Calculated properties

formula	symmetry	theory	result
SrCa5S6	C2/m	PBEsol	volume of the unit cell 553.4 Å³; number of atoms in the cell 24; volume per atom 23.06 Å³
Na2Sr3YCuZn4Si5	R3m	r2SCAN+rVV10	unit cell volume (hexagonal axes) 1044 Å³; number of formula units Z 3
Li3PSe4	Pmn2_1	AM05	cell volume V 378.0 Å³; number of formula units Z 2
Ge5Sn	I-4m2	GFN1-xTB (tight binding)	unit cell volume (12 atoms) 306.1 Å³
WMoO6	R3	r2SCAN	cell volume (hexagonal axes, 24 atoms) 323.0 Å³; volume per atom 13.46 Å³
defect chalcopyrite CdAl2Se4	I-4	r2SCAN	cell volume 364.8 Å³; number of formula units Z 2
YAgIn6	Cmmm	r2SCAN	cell volume V (Z = 2) 393.6 Å³; volume per atom 24.60 Å³
RaSr2NiO5	Immm	PBEsol	unit cell volume (Z = 2) 260.0 Å³; volume per atom 14.44 Å³